Computed values

Task: estimate the DFT-r2SCAN result for melt-quenched amorphous tantalum hafnium oxide (Hf/(Ta+Hf) = 0.17) (remark: a learned potential made the glass).
Answer: static relative permittivity 20.095

Q: What does DFT-r2SCAN give for melt-quenched amorphous InHfWOx (In:Hf:W = 61:28:11) (remark: a learned potential made the glass)?
A: The static relative permittivity is 17.070.